Computed values

CdZrSi2O7 (#5) by ωB97X => calculated energy gap 10.49 eV
copper zinc zirconium sulfide Cu2ZnZrS4 (#121) by hybrid DFT (HSE06) => calculated energy gap 2.14 eV
ZrNiPb (F-43m) by hybrid DFT (HSE06) => calculated energy gap 0.41 eV
low clinoenstatite MgSiO3 by hybrid DFT (HSE06) => calculated energy gap 6.72 eV; vs observed: MgSiO3 (enstatite, Pbca): band gap 8.8 eV (300 K, normal-incidence specular reflectance)
Cs4Hf2OF12 (#1) by r2SCAN+rVV10 => calculated energy gap 4.20 eV
copper chromium oxide Cu2CrO4 (#227) by r2SCAN+U => calculated energy gap 0.00 eV
beta′-MoO3 (P21/c), +1% biaxial strain in the (001) plane by hybrid DFT (HSE06) => calculated energy gap 2.37 eV; vs observed: unstrained MoO3 (Pnma): optical gap 3.05 eV (direct edge, optical spectra)
lithium palladium oxide Li6Pd2O7 (#2) by DFT (r2SCAN) => calculated energy gap 1.21 eV
Mg4PdCu2 (R-3m) by hybrid DFT (HSE06) => calculated energy gap 0.00 eV
rubidium potassium hafnium chloride RbKHfCl6 (#82) by RS-DDH+SOC => calculated energy gap 7.13 eV
gadolinium rhodium tantalum oxide Gd8RhTa7O32 (#1) by hybrid DFT (HSE06) => calculated energy gap 1.70 eV
Sc-Pt-Ag compound ScPt6Ag (#123), +1.6% biaxial strain in (001), no Poisson relaxation by hybrid DFT (HSE06) => calculated energy gap 0.00 eV
cadmium manganese chromium sulfide CdMnCrS4 (#74) by hybrid DFT (HSE06) => calculated energy gap 0.00 eV
Ba4Sr2C9 (C2/m) by hybrid DFT (HSE06) => calculated energy gap 0.87 eV
BiTeO (#139), lattice parameters set to BiSeO values by hybrid DFT (HSE06) (remark: doubtful) => calculated energy gap 0.24 eV
beta-SeO2 (Pmc21), -0.8% biaxial strain in the (001) plane by PBE0 => calculated energy gap 6.00 eV
Y-Ag-Ga-Al compound YAgGa2Al2 (#164) by DFT (r2SCAN) => calculated energy gap 0.00 eV
NpSi3 (P4/mmm) by WC => calculated energy gap 0.00 eV
Bi2Te2O7 (C2/m), +1% uniaxial strain along [100] by hybrid DFT (HSE06) => calculated energy gap 3.70 eV
SbAs3 (#59) by DFT (r2SCAN) => calculated energy gap 0.00 eV
GaAlAsSb(100) slab (#25), 10.5 Å thick film by hybrid DFT (HSE06) => calculated energy gap 1.00 eV
potassium tin fluoride K2SnF6 (#164) by DFT (r2SCAN) => calculated energy gap 6.43 eV
zirconium rhodium arsenide ZrRhAs (#216) by hybrid DFT (HSE06) => calculated energy gap 1.72 eV
Ta4Ga2N (Pbam) by DFT (r2SCAN) => calculated energy gap 0.00 eV